Calculated properties

When FeP2O7 (C2/m, No. 12) is calculated with r2SCAN+U, the Fe 3d electron count per atom (filled states) is 5.6, the normalized first moment of the occupied Fe 3d projected density of states about the VBM is -5.91 eV, the P 3p electron count per atom (filled states) is 1.0, the normalized first moment of the occupied P 3p projected density of states about the VBM is -5.51 eV, the O 2p electron count per atom (filled states) is 5.0 and the normalized first moment of the occupied O 2p projected density of states about the VBM is -3.14 eV. When Pd3Bi2Se (C2/c) is calculated with r²SCAN, the Pd 4d electron count per atom (filled states) is 9.3, the occupied Pd 4d band center relative to the Fermi level is -2.86 eV, the Bi 6s electron count per atom (filled states) is 1.9, the occupied Bi 6s band center relative to the Fermi level is -10.92 eV, the Bi 6p electron count per atom (filled states) is 3.0 and the occupied Bi 6p band center relative to the Fermi level is -3.28 eV. When FeN2Se2 (C2/m) is calculated with r2SCAN+rVV10, the Fe 3d electron count per atom (filled states) is 6.5, the occupied Fe 3d band center relative to the Fermi level is -2.96 eV, the N 2p electron count per atom (filled states) is 3.0, the occupied N 2p band center relative to the Fermi level is -7.10 eV, the Se 4p electron count per atom (filled states) is 4.3 and the occupied Se 4p band center relative to the Fermi level is -3.38 eV. When Ga2PbS4 (Fddd, No. 70) is calculated with r²SCAN, the S 3p electron count per atom (filled states) is 4.6 and the normalized first moment of the occupied S 3p projected density of states about the VBM is -2.00 eV. When RuMo3V2 (I4_1/amd, No. 141) is calculated with r²SCAN, the V 3d electron count per atom (filled states) is 3.8, the occupied V 3d band center relative to the Fermi level is -2.07 eV, the Mo 4d electron count per atom (filled states) is 5.2, the occupied Mo 4d band center relative to the Fermi level is -2.92 eV, the Ru 4d electron count per atom (filled states) is 7.2 and the occupied Ru 4d band center relative to the Fermi level is -3.43 eV. When Au13Ge2 (P-1, No. 2) is calculated with r²SCAN, the Au 5d electron count per atom (filled states) is 9.7, the occupied Au 5d band center relative to the Fermi level is -4.35 eV, the Ge 4s electron count per atom (filled states) is 1.7, the occupied Ge 4s band center relative to the Fermi level is -8.71 eV, the Ge 4p electron count per atom (filled states) is 2.9 and the occupied Ge 4p band center relative to the Fermi level is -4.21 eV. We ran r²SCAN on ZnIrMg (Imma, No. 74) and found that its Ir 5d electron count per atom (filled states) is 8.5, its occupied Ir 5d band center relative to the Fermi level is -2.54 eV, its Zn 3d electron count per atom (filled states) is 9.9 and its occupied Zn 3d band center relative to the Fermi level is -7.48 eV. When MoZr2 (Cmcm, No. 63) is calculated with r²SCAN, the Zr 4d electron count per atom (filled states) is 3.0, the occupied Zr 4d band center relative to the Fermi level is -1.51 eV, the Mo 4d electron count per atom (filled states) is 5.4 and the occupied Mo 4d band center relative to the Fermi level is -1.46 eV. When Sc3CoGa5 (Amm2) is calculated with r²SCAN, the Sc 3d electron count per atom (filled states) is 1.9, the occupied Sc 3d band center relative to the Fermi level is -1.87 eV, the Co 3d electron count per atom (filled states) is 7.9, the occupied Co 3d band center relative to the Fermi level is -1.77 eV, the Ga 4s electron count per atom (filled states) is 1.1 and the occupied Ga 4s band center relative to the Fermi level is -6.93 eV. When PuRb2O2Cl4 (C2/m, No. 12) is calculated with r2SCAN+U, the Rb 4p electron count per atom (filled states) is 6.0, the normalized first moment of the occupied Rb 4p projected density of states about the VBM is -8.61 eV, the Pu 6d electron count per atom (filled states) is 1.7, the normalized first moment of the occupied Pu 6d projected density of states about the VBM is -3.03 eV, the Pu 5f electron count per atom (filled states) is 4.9 and the normalized first moment of the occupied Pu 5f projected density of states about the VBM is -2.02 eV. When HfMnLi4O6 (C2, No. 5) is calculated with r2SCAN+U, the Mn 3d electron count per atom (filled states) is 4.8, the normalized first moment of the occupied Mn 3d projected density of states about the VBM is -3.40 eV, the Hf 5d electron count per atom (filled states) is 1.8, the normalized first moment of the occupied Hf 5d projected density of states about the VBM is -3.03 eV, the O 2p electron count per atom (filled states) is 5.1 and the normalized first moment of the occupied O 2p projected density of states about the VBM is -1.96 eV. When Sc2Pt2Sn (C2/c) is calculated with r²SCAN, the Sn 5p electron count per atom (filled states) is 3.2 and the occupied Sn 5p band center relative to the Fermi level is -3.44 eV.